[r²SCAN+rVV10] GeMgTe2 in R-3m, no. 166: single-crystal elastic constant C11 = 97.8 GPa, single-crystal elastic constant C12 = 26.8 GPa, single-crystal elastic constant C13 = 35.5 GPa, single-crystal elastic constant C33 = 85.9 GPa, single-crystal elastic constant C44 = 37.9 GPa, single-crystal elastic constant C14 = 10.5 GPa